Calculated properties

rhombohedral MgCa₄Te₅ in #166 was studied in r²SCAN and r²SCAN+rVV10, where its highest longitudinal-optic (LO) polar mode frequency equals 246 1/cm.
Within r²SCAN+rVV10 and HSE06, tetragonal InMn₂AgSe₄ in #121 is found to have a highest longitudinal-optic (LO) polar mode frequency of 251 1/cm.
monoclinic Bi₂PdSe₄O₁₂ in #14 was studied in r2SCAN, where its highest longitudinal-optic (LO) polar mode frequency equals 834 1/cm.
monoclinic PtNiLa₂O₆ in #14 was studied in r²SCAN+U and HSE06, where its highest longitudinal-optic (LO) polar mode frequency equals 653 1/cm.
Within r²SCAN and r²SCAN+rVV10, ThTe3 in P21/m is found to have a highest longitudinal-optic (LO) polar mode frequency of 190 1/cm.
Within r²SCAN and HSE06, Mg2MnSc2S6 in C2/m is found to have a highest longitudinal-optic (LO) polar mode frequency of 404 1/cm.
Within r²SCAN and PBEsol+U, tetragonal NpP₄S₁₂ in #88 is found to have a highest longitudinal-optic (LO) polar mode frequency of 626 1/cm.
Within r2SCAN, cubic Nd₃Sb₅O₁₂ in #217 is found to have a highest longitudinal-optic (LO) polar mode frequency of 694 1/cm.